DFT results

Within DFT-r2SCAN, zirconium chromium silicide (ZrCrSi) in Pnma, No. 62 is found to have a logarithmic derivative of the magnetic moment with respect to volume of 1.46 and a hydrostatic bulk modulus of 124 GPa.